First-principles data

L12 YPt3, -1% isotropic strain within the (001) plane
functional: PBEsol
density ρ: 16.87 g/cc
average nearest-neighbor distance: 2.843 Å
shortest bond length from Pt to its first coordination sphere: 2.843 Å
d_max from Pt to its first coordination shell: 2.873 Å
strain perpendicular to the (001) plane: 1.049 %

Na4 O5 U1 [I4/m], temperature: 300
functional: Boltzmann equation in PET-OMat, on a structure that the potential relaxed and DFT didn't
κC/(κP + κC) at room temperature (phonon BTE, ML potential): 7 %
four-phonon scattering rate normalized to the total rate for heat-carrying phonons at room temperature (BTE with MLP force constants): 12 %
phonon mean-free-path at a normalised accumulated thermal conductivity of 0.5 at room temperature (Peierls–Boltzmann equation, ML interatomic potential): 33.7 nm

lithium carbodiimide [I4/mmm], +1.5% isotropic strain within the (001) plane
functional: PBEsol
harmonic average of the effective mass of holes over crystal directions: 1.121 m_0
shear modulus (VRH average): 15.20 GPa
Hill-averaged Young's modulus: 41.26 GPa
elastic modulus C11: 60.79 GPa
elastic modulus C12: 28.21 GPa

GdOBr [P-6m2]
functional: r2SCAN
net magnetic moment μ: 0.00 μB per atom

As1 B2 N1 [P-4m2], -1% isotropic strain within the (100) plane
functional: revTPSS
strain-induced change in total energy: 3.128 meV atom⁻¹
mean in-plane normal stress in the tension-positive convention: -5.161 GPa

Al1 Pt2 Ti1 [P4mm]
functional: WC
theoretical bandgap energy: 0.00 eV

K4ZnAs2 [R-3m]
functional: an independent-particle absorption spectrum (r2SCAN, shifted to HSE06's gap)
remark: by direct transitions alone, 0.72 eV above the indirect gap
optical absorption edge taken at α = 1 μm⁻¹: 2.09 eV

Ag2 As1 S4 Tl1 [I222]
functional: HSE06
theoretical smallest valence-to-conduction band separation at the same k-point: 1.87 eV

Pb4 Rh4 Sr3 [I4/mmm]
functional: PBE
density ρ: 8.64 g/cc
E_compound − E_competing phases: -13 meV atom⁻¹
cohesive energy Ec: 3.93 eV per atom
density of states at the Fermi energy: 0.50 per eV per atom

zinc-blende InAs [F-43m], +2.25% biaxial strain in the (110) plane, other dimensions held
functional: SevenNet-l3i5 (machine-learned potential)
strain-induced change in total energy: 10.14 meV atom⁻¹
mean in-plane normal stress in the tension-positive convention: 2.318 GPa

Mo3 Nb1 [P4/mmm]
functional: PET-MAD-S 1.6 (machine-learned potential)
incompressibility: 162 GPa

Ir1 Li3 [Fm-3m]
functional: PBE
volume: 13.3 Å³ per atom

rubidium tribromide [R-3m]
functional: r2SCAN+rVV10
lowest zone-centre optical mode frequency: 60 1/cm
highest Γ-point phonon frequency including LO–TO splitting: 239 1/cm

ScSbO4 [P2/c]
functional: r2SCAN
density ρ: 5.48 g/cc
E_compound − E_competing phases: -87 meV atom⁻¹
cohesive energy Ec: 5.55 eV per atom

YB2C2 [P4/mbm], Sr substituting for Y, 1 in 8
functional: PBE
substitution energy: 1.04 eV

B20 cobalt monosilicide [P213]
functional: r2SCAN
width of the spectral range with hyperbolic behavior: 0.00 eV
CIELAB chroma C*ab: 3
lightness L*: 72
red–green coordinate a*: -3
b* (yellowness/blueness): 1
α_sol (flat surface): 54 %

ordered Cs0.5K0.5Au [P-6m2]
functional: r2SCAN+rVV10
volume: 36.3 Å³ per atom

B1 Mg2 N3 Zn1 [P63/mmc]
functional: r2SCAN+rVV10
E_f: -0.88 eV per atom

Dy1 Na1 Pb2 [I4/mmm]
functional: r2SCAN
E_f: -0.42 eV per atom

ordered Ba0.5Ca0.5TiO3 [P4/mmm]
functional: PBE
remark: doubtful
harmonic average of the effective mass of holes over crystal directions: 1.234 m_0

copper(I) aluminate [R-3m]
functional: PBEsol
theoretical lowest direct bandgap: 0.962 eV

C1 Ti1 W1 [P3m1]
functional: r2SCAN
Debye temperature derived from elastic moduli: 502.5 K

AlB2-type TiB2 [P6/mmm], at 7.5 GPa
functional: PET-OMAD-S (machine-learned potential)
remark: without LO-TO splitting
maximum zone-center phonon frequency (no LO-TO splitting): 921 1/cm

Cs3 S1 Se2 [P-62m]
functional: HSE06
theoretical smallest valence-to-conduction band separation at the same k-point: 2.14 eV

BaGaSiH [P3m1]
functional: r2SCAN+D3
density ρ: 4.81 g/cc

C1 N2 Y2 Zr4 [P-3m1]
functional: rev-vdW-DF2
net magnetic moment μ: 0.00 μB per atom

Li2 Sb1 [P-62m]
functional: PBEsol
density ρ: 3.94 g/cc
density of states at the Fermi energy: 0.27 per eV per atom
expt.: Li2 Sb1 (Mg2Ga type, P-62c): density 3.79 g/cm³ (directly measured density)

1T-hafnium disulphide, free-standing 2D crystal, 1 monolayer
functional: LDA
cleaving energy: 0.20 J m⁻²

K2 Li1 O6 Os1 [Fmm2]
functional: r2SCAN
theoretical bandgap energy: 1.07 eV

RbK2Ba3P3 [Amm2]
functional: r2SCAN+rVV10
E_f: -0.81 eV per atom

Sc16O21 [P-1]
functional: r2SCAN
density ρ: 3.68 g/cc
E_compound − E_competing phases: 42 meV atom⁻¹
cohesive energy Ec: 6.96 eV per atom

potassium nitrite [P21/c]
functional: HSE06
theoretical bandgap energy: 4.49 eV